Calculations on mobile electrons in Ga₂BiOF₇ [Imm2] with HSE06+SOC yield a maximum PF/τ at 300 K of 14 ×10¹⁰ W/(m K² s), a maximum PF/τ at 600 K of 28 ×10¹⁰ W/(m K² s) and a maximum PF/τ at 900 K of 33 ×10¹⁰ W/(m K² s).

With HSE06+SOC, we obtain for p-type transport in GaSb a peak τ-scaled power factor σS²/τ at 600 K under the constraint abs(S) ≥ 100 μV K⁻¹ of 12 ×10¹⁰ W/(m K² s) and a peak τ-scaled power factor σS²/τ at 900 K under the constraint abs(S) ≥ 100 μV K⁻¹ of 29 ×10¹⁰ W/(m K² s).

With r2SCAN+SOC, we obtain for p-type transport in AgScGe [P-62m] (remark: The undoped crystal's own electrons and holes change the coefficient by 10 μV/K or more up to 10²⁰ per cm³ at 300 K, up to 10²¹ at 600 K and up to 10²¹ at 900 K, and the second set's often at heavier doping and lower temperature too. Those values, of which some even have their sign reversed, hang on the overlap, and on giving electrons and holes the same relaxation time. r2SCAN can close a real gap. HSE06 gives these bands no gap) a maximum PF/τ at 300 K of 6.4 ×10¹⁰ W/(m K² s), a maximum PF/τ at 600 K of 12 ×10¹⁰ W/(m K² s) and a maximum PF/τ at 900 K of 17 ×10¹⁰ W/(m K² s).

Calculations on mobile electrons in YP₃O₉ [Cc] with r2SCAN+SOC yield a maximum PF/τ at 300 K of 3.1 ×10¹⁰ W/(m K² s), a maximum PF/τ at 600 K of 8.5 ×10¹⁰ W/(m K² s) and a maximum PF/τ at 900 K of 15 ×10¹⁰ W/(m K² s).

Calculations on p-type transport in ordered Hg₀.₂₅Cd₀.₇₅O [Pmn2₁] with r2SCAN+SOC (remark: The undoped crystal's own electrons and holes change the coefficient by 10 μV/K or more up to 10²⁰ per cm³ at 300 K, up to 10²⁰ at 600 K and up to 10²¹ at 900 K, and the second set's often at heavier doping and lower temperature too. Those values, of which some even have their sign reversed, hang on the gap, and on giving electrons and holes the same relaxation time. r2SCAN usually makes a gap too narrow. HSE06 gives these bands a gap of 0.56 eV) yield a maximum PF/τ at 300 K of 9.6 ×10¹⁰ W/(m K² s), a maximum PF/τ at 600 K of 25 ×10¹⁰ W/(m K² s) and a maximum PF/τ at 900 K of 32 ×10¹⁰ W/(m K² s).

With r2SCAN+SOC, we obtain for p-type transport in SrSF [Cmce] a maximum PF/τ at 300 K of 8.8 ×10¹⁰ W/(m K² s), a maximum PF/τ at 600 K of 17 ×10¹⁰ W/(m K² s) and a maximum PF/τ at 900 K of 25 ×10¹⁰ W/(m K² s).

With r2SCAN+SOC, we obtain for p-type transport in LaHO [P4/nmm] a maximum PF/τ at 600 K of 7.5 ×10¹⁰ W/(m K² s).

Calculations on p-type transport in Al₂MgCl₈ [C2/c] with r2SCAN+SOC (remark: The holes are so heavy that they may hop rather than move in bands, which the calculation assumes) yield a maximum PF/τ at 300 K of 5.5 ×10¹⁰ W/(m K² s), a maximum PF/τ at 600 K of 5.4 ×10¹⁰ W/(m K² s) and a maximum PF/τ at 900 K of 5.0 ×10¹⁰ W/(m K² s).

With HSE06+SOC, we obtain for p-type transport in Ba₃CoC₃N₃ [P6₃/m] a maximum PF/τ at 300 K of 18 ×10¹⁰ W/(m K² s), a maximum PF/τ at 600 K of 28 ×10¹⁰ W/(m K² s) and a maximum PF/τ at 900 K of 33 ×10¹⁰ W/(m K² s).

Calculations on holes in ScNbO4 [Pnc2] with HSE06+SOC (remark: The holes are so heavy that they may hop rather than move in bands, which the calculation assumes) yield a maximum PF/τ at 300 K of 17 ×10¹⁰ W/(m K² s), a maximum PF/τ at 600 K of 29 ×10¹⁰ W/(m K² s) and a maximum PF/τ at 900 K of 34 ×10¹⁰ W/(m K² s).

Calculations on p-type transport in PbCl2-type ThS₂ [Pnma] with HSE06+SOC yield a maximum PF/τ at 300 K of 12 ×10¹⁰ W/(m K² s), a maximum PF/τ at 600 K of 35 ×10¹⁰ W/(m K² s) and a maximum PF/τ at 900 K of 56 ×10¹⁰ W/(m K² s).

Calculations on p-type transport in GaCd₂AgO₄ [I-42m] with HSE06+SOC yield a maximum PF/τ at 300 K of 28 ×10¹⁰ W/(m K² s), a maximum PF/τ at 600 K of 41 ×10¹⁰ W/(m K² s) and a maximum PF/τ at 900 K of 42 ×10¹⁰ W/(m K² s).

Calculations on mobile electrons in In₃AgAs₂S₂ [P-4m2] with HSE06+SOC yield a maximum PF/τ at 300 K of 1.1 ×10¹⁰ W/(m K² s), a maximum PF/τ at 600 K of 2.9 ×10¹⁰ W/(m K² s) and a maximum PF/τ at 900 K of 5.3 ×10¹⁰ W/(m K² s).

Calculations on electrons in Mg2ScSbO6 [R3] with r2SCAN+SOC yield a peak τ-scaled power factor σS²/τ at 300 K under the constraint abs(S) ≥ 100 μV K⁻¹ of 2.9 ×10¹⁰ W/(m K² s).

Calculations on p-type transport in Li₅SbO₅ [C2/m] with HSE06+SOC yield a maximum PF/τ at 300 K of 31 ×10¹⁰ W/(m K² s), a maximum PF/τ at 600 K of 58 ×10¹⁰ W/(m K² s) and a maximum PF/τ at 900 K of 69 ×10¹⁰ W/(m K² s).

With r2SCAN+SOC, we obtain for mobile electrons in GaSrSbO₅ [C2/c] a maximum PF/τ at 300 K of 2.4 ×10¹⁰ W/(m K² s), a maximum PF/τ at 600 K of 6.7 ×10¹⁰ W/(m K² s) and a maximum PF/τ at 900 K of 12 ×10¹⁰ W/(m K² s).

With DFT-HSE06, we obtain for mobile electrons in DyRbS₂ [R-3m] a maximum PF/τ at 300 K of 12 ×10¹⁰ W/(m K² s), a maximum PF/τ at 600 K of 33 ×10¹⁰ W/(m K² s) and a maximum PF/τ at 900 K of 59 ×10¹⁰ W/(m K² s).

With r2SCAN+SOC, we obtain for mobile electrons in ordered GaSb₀.₂₅As₀.₇₅ [P-43m] (remark: The undoped crystal's own electrons and holes change the coefficient by 10 μV/K or more up to 10¹⁸ per cm³ at 900 K, and the second set's often at heavier doping and lower temperature too. Those values hang on the gap, and on giving electrons and holes the same relaxation time. r2SCAN usually makes a gap too narrow. HSE06 gives these bands a gap of 0.69 eV) a peak τ-scaled power factor σS²/τ at 300 K under the constraint abs(S) ≥ 100 μV K⁻¹ of 0.71 ×10¹⁰ W/(m K² s) and a peak τ-scaled power factor σS²/τ at 600 K under the constraint abs(S) ≥ 100 μV K⁻¹ of 12 ×10¹⁰ W/(m K² s).

With r2SCAN+SOC, we obtain for holes in BaLa2Ti3O10 [Cmcm] a maximum PF/τ at 300 K of 15 ×10¹⁰ W/(m K² s), a maximum PF/τ at 600 K of 23 ×10¹⁰ W/(m K² s) and a maximum PF/τ at 900 K of 27 ×10¹⁰ W/(m K² s).

Calculations on holes in K2Mg(CO3)2·4H2O [P21/c] with r2SCAN+SOC (remark: The holes are so heavy that they may hop rather than move in bands, which the calculation assumes) yield a maximum PF/τ at 300 K of 3.6 ×10¹⁰ W/(m K² s), a maximum PF/τ at 600 K of 2.6 ×10¹⁰ W/(m K² s) and a maximum PF/τ at 900 K of 1.9 ×10¹⁰ W/(m K² s).

Calculations on p-type transport in SnPbTe₂ [P4/mmm] with r2SCAN+SOC (remark: The undoped crystal's own electrons and holes change the coefficient by 10 μV/K or more up to 10¹⁹ per cm³ at 300 K, up to 10¹⁹ at 600 K and up to 10²⁰ at 900 K, and the second set's often at heavier doping and lower temperature too. Those values hang on the gap, and on giving electrons and holes the same relaxation time. r2SCAN usually makes a gap too narrow. HSE06 gives these bands a gap of 0.04 eV) yield a maximum PF/τ at 300 K of 44 ×10¹⁰ W/(m K² s), a maximum PF/τ at 600 K of 91 ×10¹⁰ W/(m K² s) and a maximum PF/τ at 900 K of 130 ×10¹⁰ W/(m K² s).

With HSE06+SOC, we obtain for mobile electrons in ordered Mg₀.₇₅Zn₀.₂₅Te [P-43m] a peak τ-scaled power factor σS²/τ at 900 K under the constraint abs(S) ≥ 100 μV K⁻¹ of 17 ×10¹⁰ W/(m K² s).

Calculations on holes in PtIn8O8 [Fm-3m] with HSE06+SOC yield a maximum PF/τ at 300 K of 17 ×10¹⁰ W/(m K² s), a maximum PF/τ at 600 K of 20 ×10¹⁰ W/(m K² s) and a maximum PF/τ at 900 K of 20 ×10¹⁰ W/(m K² s).

Calculations on mobile electrons in Ga₂SrO₄ [P2₁/c] with DFT-HSE06 yield a maximum PF/τ at 300 K of 2.5 ×10¹⁰ W/(m K² s), a maximum PF/τ at 600 K of 7.0 ×10¹⁰ W/(m K² s) and a maximum PF/τ at 900 K of 13 ×10¹⁰ W/(m K² s).